Calculated properties

r2SCAN with spin–orbit coupling gives MgB₄ (magnesium tetraboride) [Pnma] (remark: The undoped crystal's own electrons and holes change the coefficient by 10 μV/K or more up to 10¹⁸ per cm³ at 600 K and up to 10¹⁹ at 900 K, and the second set's often at heavier doping and lower temperature too. Those values hang on the gap, and on giving electrons and holes the same relaxation time. r2SCAN usually makes a gap too narrow. HSE06 gives these bands a gap of 0.67 eV) a Seebeck coefficient Sc of the undoped material at room temperature of -120 μV/K, a Seebeck coefficient Sc of the undoped material at 600 K of -76 μV/K and a Seebeck coefficient Sc of the undoped material at 900 K of -54 μV/K.
r2SCAN+U+rVV10 predicts that KCaCoCl₅ [C2/c] has a formation enthalpy of -1.96 eV per atom.
DFT (r2SCAN) predicts that Ta₆Mo₅Mn [Immm] has a formation enthalpy of -0.16 eV per atom.
DFT (r2SCAN) gives Sc₂ZrSnN [P4/mmm] a number of electrons in occupied 3d states per Sc atom of 1.8, a normalized first moment of the occupied Sc 3d projected density of states about EF of -2.48 eV, a number of electrons in occupied 4d states per Zr atom of 3.0, a normalized first moment of the occupied Zr 4d projected density of states about EF of -2.50 eV, a number of electrons in occupied 5s states per Sn atom of 1.3 and a normalized first moment of the occupied Sn 5s projected density of states about EF of -8.60 eV.
DFT (r2SCAN) predicts that Mg₂PdSn₂ [C2/m] has a total DOS at the Fermi energy calculated with SOC of 0.26 per eV per atom.
DFT (LDA) gives VS2 [R3m] a density of states N(E) averaged over approximately EF ± 0.2 eV of 0.927 states/eV per atom, a Fermi velocity averaged over the Fermi surface of 2.296 10⁵ m/s and a highest spin magnetic moment among all atomic sites of 0.000 Bohr magnetons.
DFT (r2SCAN) predicts that non-crystalline Si₀.₈₁₂N₀.₁₈₈:H (31 at.% H, 2.288 g/cm3) (remark: a learned potential made the glass) has a DC dielectric constant of 10.921.
hybrid DFT (HSE06) predicts that Sn on Sb's site in Na2Sb4O7 [C2/c] (site 8f at 0.14 0.25 0.68) has a trap level Et − Ev (+/0) of 1.15 eV, a donor ionization energy (+/0) of 2.89 eV, an acceptor ionization energy (0/-) of 1.44 eV and a trap depth Ec − Et (0/-) of 2.60 eV.
DFT (r2SCAN) predicts that Ba₂PtH₆ [Cmce] (temperature: 300 K) has a frequency at which the normalised accumulated lattice thermal conductivity reaches 50% of 45 cm^-1 and a frequency at which the normalised accumulated lattice thermal conductivity reaches 90% of 91 cm^-1.
r2SCAN with HSE06 band edges predicts that Cl at the O position (Cl_O) in PbUO₄ (lead uranate) [Pbcm] (8e site (0.3, 0.09, 0.58)) has a ZPL (h⁺ capture at q = 0) of 1.69 eV, a reorganization energy for hole capture by the q = 0 defect of 0.72 eV, an average phonon energy for hole capture in charge state 0 of 77 meV, a lower bound on the HR factor for hole capture at charge 0 of 9.4, a classical hole capture barrier (q = 0) of 0.32 eV and an emission peak energy for radiative hole capture in charge state 0 of 0.96 eV.
r2SCAN+rVV10 predicts that La3Y5Se8 [R-3m] has an average Bader volume of La of 23.1 Å^3, an average Bader volume of Y of 16.3 Å^3 and an average Bader volume of Se of 31.7 Å^3.
r2SCAN+rVV10 gives YMo₆Te₈ [R3̄] a calculated band gap of 0.00 eV.